DFT results

formula; space group; case; theory; result
RbCuPuS3; Cmcm; -; r²SCAN+rVV10; "Cu quadrupolar coupling constant CQ (absolute value) 3.15 MHz; highest-frequency Cu NQR line 1.66 MHz"
CaIrGa4; Cmcm; -; DFT-r2SCAN; "ωp 4.77 eV; rms band velocity at the Fermi level 6.72 ×10⁵ m/s; interconnect figure of merit ρλ 15.3 ×10⁻¹⁶ Ω m²; lowest free-carrier plasma energy 4.00 eV; plasma frequency along the direction where it is highest 5.89 eV; ρλ product along the best axis 10.1 ×10⁻¹⁶ Ω m²"
YZr4Co5; P4/mmm; -; DFT-r2SCAN; "unscreened plasma energy of the conduction electrons 3.93 eV; minimum unscreened ħω_p over polarizations 3.38 eV; lowest volume plasmon energy Ep 13.95 eV; solar absorptance αs (opaque) 49 %; visible light transmittance of a 10 nm film 24 %; width of the hyperbolic region 0.00 eV"
C11H12O4; P-1; -; r²SCAN+SOC; "valence-band spin splitting 0.00 meV; α (VB spin splitting) 0.00 eV Å; conduction-electron spin splitting 0.00 meV; conduction-band spin-splitting constant α 0.00 eV Å"
BaBiNbO6; P-31c; electrons in the conduction band; r²SCAN+SOC; "maximum S²σ/τ at 300 K 9.0 ×10¹⁰ W/(m K² s); maximum S²σ/τ at 600 K 18 ×10¹⁰ W/(m K² s); maximum S²σ/τ at 900 K 25 ×10¹⁰ W/(m K² s)"
LaPd3 on AlGaSb2(001); -; -; DFT-r2SCAN; interface energy E_int -0.63 J m-2
Mg2NiGa2; C2/m; -; DFT-r2SCAN; "ωp 5.96 eV; rms band velocity at the Fermi level 8.31 ×10⁵ m/s; interconnect figure of merit ρλ 12.0 ×10⁻¹⁶ Ω m²; lowest free-carrier plasma energy 4.81 eV; plasma frequency along the direction where it is highest 6.87 eV; ρλ product along the best axis 9.40 ×10⁻¹⁶ Ω m²"
omega-tungsten diboride; -; -; DFT-r2SCAN; "shortest B–B bond length 1.74 Å; W–B nearest-neighbor distance 2.22 Å"
Y2PdZn; P4/mmm; -; DFT-r2SCAN; formation energy from the elements -0.64 eV atom⁻¹
barium cuprate; P4/mmm; -; DFT-r2SCAN; "Vzz(Ba) -21.7 ×10²¹ V/m²; quadrupole asymmetry parameter for barium 0.00; Ba quadrupolar coupling constant CQ (absolute value) 124 MHz; highest-frequency Ba NQR line 62.1 MHz; Vzz(Cu) -0.43 ×10²¹ V/m²; quadrupole asymmetry parameter for copper 0.00"
Ti2RhPd; P4/mmm; -; DFT-r2SCAN; compression modulus 185 GPa
Mg2Zn3S4Se; R3m; -; PET-OMAD-S (machine-learned potential); "minimum optical phonon frequency ω_min at the Γ point (imaginary modes negative) 39.08 1/cm; κl,avg (300 K) 10.55 W/(m K); in-plane (⊥ c) lattice thermal conductivity at 300 K 13.24 W/(m K); c-axis lattice thermal conductivity at 300 K 5.162 W/(m K); Tr(κL)/3 at 300 K with zero isotopic mass variance 11.03 W/(m K)"